{"compound": "TlCr5Te8", "space_group": "C2/m", "method": "r²SCAN", "net magnetic moment [μB/formula unit]": 15.00}
{"compound": "MnFeAlAs", "space_group": "P21", "method": "WC", "remark": "another spin order may be lower", "net magnetic moment [μB/formula unit]": 3.14}